Calculated properties

Crystal & Symmetry & Case & Functional & Remark & Result \\
\hline
RuPd7 & Fm-3m & Mo substituting for Ru, 1 in 4 & HLE17 & doubtful: a missing or small moment may come from starting with too little spin, or none & net spin moment of the cell 0.009 μB; largest spin moment on one atom 0.002 μB \\
trigonal Co$_8$NbTa$_3$ & P3m1 & Cu-on-Co substitution (Cu$_{Co}$) (site 3 of 4), 1 in every 24 substituted & r²SCAN & doubtful & net spin moment of the cell 41.8 μB \\
spinel Rh$_2$CdO$_4$ & - & neutral Rh vacancy (V$_{Rh}$), 28 atoms per supercell & r²SCAN & - & net spin moment of the cell 1 μB; largest spin moment on one atom 0.353 μB \\
AsP & - & Ge-on-As substitution (Ge$_{As}$) in a sheet, doped with 25% germanium & GGA-PBEsol & doubtful & net spin moment of the cell 0.440 μB; largest spin moment on one atom 0.092 μB \\
tetragonal Cu$_2$LuLaO$_2$Se$_2$ & P4mm & neutral Cu-on-Lu antisite (Cu$_{Lu}$), 32 atoms per supercell & WC & doubtful: the moment doesn't fit the electron count, so bands are partly filled on this k-mesh & net spin moment of the cell 0.910 μB; largest spin moment on one atom 0.516 μB \\
rhombohedral graphite (C) & R-3m & Li substituting for C, 1 in 64 & r2SCAN+rVV10 & doubtful: the cell's symmetry or starting geometry may have kept it from a lower structure & net spin moment of the cell 3 μB; largest spin moment on one atom 0.377 μB \\
triclinic Cu$_2$Ba$_3$Rb$_2$Sb$_2$S$_{10}$ & P-1 & Cl-on-S substitution (Cl$_{S}$) (next to 1 Sb), 1 in every 20 substituted & r2SCAN+D4 & - & net spin moment of the cell 1 μB; largest spin moment on one atom 0.282 μB \\
tetragonal MoV$_2$TiO$_{10}$ & P4 & neutral O vacancy (Vac$_{O}$) (next to 1 Mo and 1 V), 28 atoms per supercell & TM & - & net spin moment of the cell 2 μB \\
monoclinic GaInCdO$_4$ & Cm & neutral In vacancy (V$_{In}$) (6-fold site), 28 atoms per supercell & GGA-PBEsol & - & net spin moment of the cell 3 μB; largest spin moment on one atom 0.474 μB \\
rhombohedral Bi2Se3 & R-3m & Ta substituting for Bi, 1 in 14 & rVV10 & doubtful: the moment doesn't fit the electron count, so bands are partly filled on this k-mesh & net spin moment of the cell 1.313 μB; largest spin moment on one atom 0.478 μB \\
cubic RhZrAs & F-43m & neutral Rh self-interstitial (Rh$_{i}$), 24 atoms per supercell & PBEsol+SOC & - & net spin moment of the cell 0.993 μB; largest spin moment on one atom 0.451 μB; largest orbital moment on one atom, in size 0.050 μB \\
triclinic Ga$_4$GeSiO$_{10}$ & P-1 & neutral Ga vacancy (V$_{Ga}$) (site 1 of 2), 32 atoms per supercell & M06-SX & - & net spin moment of the cell 3 μB; largest spin moment on one atom 0.750 μB \\
monoclinic CaSrBa$_2$Te$_4$ & P2/m & Sb-on-Te substitution (Sb$_{Te}$) (next to 3 Ba, 2 Ca and 1 Sr), 1 in every 16 substituted & GGA-PBEsol & doubtful: the moment doesn't fit the electron count, so bands are partly filled on this k-mesh & net spin moment of the cell 0.834 μB; largest spin moment on one atom 0.356 μB \\
orthorhombic Ti$_2$PbBaO$_6$ & Amm2 & In-on-Pb substitution (In$_{Pb}$), 1 in every 4 substituted & TASK & - & net spin moment of the cell 1 μB; largest spin moment on one atom 0.447 μB \\
Mg2BeCdS4 & R3m & neutral Be vacancy (site 1 of 2), 64-atom cell & r2SCAN+rVV10 & - & net spin moment of the cell 2 μB; largest spin moment on one atom 0.408 μB \\
monoclinic Pt$_3$VS$_3$Se$_5$ & Cm & N-on-S substitution (N$_{S}$) (site 1 of 3), doped with 16.7% nitrogen & HSE06+D3(BJ) & - & net spin moment of the cell 1.599 μB; largest spin moment on one atom 1.266 μB \\
cubic Zn$_4$MoZr & F-43m & Mn-on-Mo substitution (Mn$_{Mo}$), 1 in every 4 substituted & r²SCAN & doubtful & net spin moment of the cell 3.869 μB \\
monoclinic TlNaS$_3$ & Cm & P-on-S substitution (P$_{S}$) (next to 2 S), 1 in every 18 substituted & TASK & - & net spin moment of the cell 1.004 μB; largest spin moment on one atom 0.266 μB \\
trigonal Al$_3$In$_3$P$_4$As$_2$ & P3m1 & neutral P vacancy (V$_{P}$) (site 3 of 4), 36 atoms per supercell & r2SCAN+D3(BJ) & doubtful & net spin moment of the cell 1 μB \\
monoclinic InVO4 & C2/m & Te substituting for In (site 1 of 2), 25% Te & r²SCAN & - & net spin moment of the cell 1 μB; largest spin moment on one atom 0.175 μB \\
hexagonal PtBa & P6$_3$/mmc & Al-on-Pt substitution (Al$_{Pt}$), doped with 25% aluminum & HSE & doubtful: the k-mesh, or the interpolation on it, may be too coarse & net spin moment of the cell 0.000 μB; largest spin moment on one atom 0.000 μB \\
tetragonal CuNa$_5$O$_2$S & P4/mmm & Co-on-Cu substitution (Co$_{Cu}$), 1 in every 4 substituted & TASK & - & net spin moment of the cell 1.991 μB; largest spin moment on one atom 1.983 μB \\